zinc-blende ZnS in F-43m (+1% uniaxial strain along [110]) was studied in GGA-PBEsol, where its theoretical direct gap Eg,dir equals 2.049 eV. Measurements on unstrained ZnS (cubic, F-43m) find a band gap of 3.8 eV (single crystal).
A-site-ordered perovskite BaLaCo2O6 in P4/mmm, tetragonal (double counting: fixed, kelvin: 600) was studied in PBEsol+DMFT at 600 K with a fixed double counting, paramagnetic, where its paramagnetic DMFT band gap equals 0.0 eV, its DMFT quasiparticle mass enhancement m*/mb equals 3.4, its DMFT electronic specific heat coefficient per formula unit equals 151.8 mJ/(mol K²), its DMFT long-time local moment along one axis in the paramagnetic state, maximum over sites equals 1.4 μB and its largest DMFT instantaneous on-site magnetic moment (z component) equals 1.93 μB.
In2AlAs2Sb in I-4m2, tetragonal was studied in GGA-PBEsol, where its lowest Γ-point phonon frequency excluding acoustic modes (imaginary reported as negative) equals 38.70 cm-1.
YF3 in P-3m1, trigonal was studied in r²SCAN, where its ρ_calc equals 4.15 g/cm^3, its ΔE vs. competing phases equals 67 meV per atom and its cohesive energy equals 6.11 eV per atom. Experimentally, YF3 (Pnma) has a cohesive energy of 6.14 eV per atom (heats of formation). Experimentally, YF3 (orthorhombic YF3 type, Pnma) has a density of 5.069 g/cm³ (X-ray density, X-ray diffraction).
Within r²SCAN, NaYHg4O4 in C2/m, monoclinic is found to have a ρ_calc of 9.20 g/cm^3, a ΔE vs. competing phases of 12 meV per atom and a cohesive energy of 3.24 eV per atom.
Within GGA-PBEsol, SnSi2 in P3m1, trigonal (remark: without LO-TO splitting) is found to have a highest phonon wavenumber at q = 0 (without LO–TO splitting) of 457 cm-1.
Within r²SCAN+rVV10, HfS2 in Pnma, orthorhombic is found to have a formation enthalpy of -1.61 eV per atom.
Within HSEsol, AgBiSn2Se4 in P2/m, monoclinic is found to have a net spin moment of 0.00 μB per atom.
Li2O in Fm-3m was studied in GGA-PBEsol, where its lowest Γ-point phonon frequency excluding acoustic modes (imaginary reported as negative) equals 447.0 cm-1, its isotropic average of the lattice thermal conductivity tensor at 300 K equals 19.56 W m⁻¹ K⁻¹ and its isotopically pure lattice thermal conductivity κ_pure at 300 K, averaged over x, y and z equals 20.16 W m⁻¹ K⁻¹.
ordered In0.5Sc0.5N in R3m, rhombohedral was studied in GGA-PBEsol, where its electron effective mass equals 0.20 m_0.
Within r²SCAN+rVV10, K2MoO3Se in C2/m, monoclinic is found to have a ρ_calc of 3.44 g/cm^3, a ΔE vs. competing phases of 6 meV per atom and a cohesive energy of 4.69 eV per atom.
Within r²SCAN+rVV10, YAl3C3 in P6_3/mmc, hexagonal is found to have a net spin moment of 0.00 μB per atom.
NaRe2O6 in Fm-3m, cubic was studied in r²SCAN, where its formation enthalpy equals -1.84 eV per atom.
MoP in P-6m2 (-0.8% uniaxial strain along [0001]) was studied in GGA-PBEsol, where its phonon contribution to the basal-plane electrical resistivity at 300 K equals 11.34 μΩ·cm, its c-axis resistivity due to electron-phonon scattering at 300 K equals 8.172 μΩ·cm, its electron-phonon coupling strength λ equals 0.262 and its electronic MFP λe (T = 300 K) equals 11.31 nm.
Within r²SCAN, NiCo2Mn3O8 in C2/m, monoclinic is found to have a ρ_calc of 5.44 g/cm^3, a ΔE vs. competing phases of -4 meV per atom, a cohesive energy of 5.05 eV per atom and an electronic DOS g(EF) of 0.11 per eV per atom.
Within r²SCAN, Nb2VN3 in P-6m2, hexagonal is found to have a formation enthalpy of -1.28 eV per atom.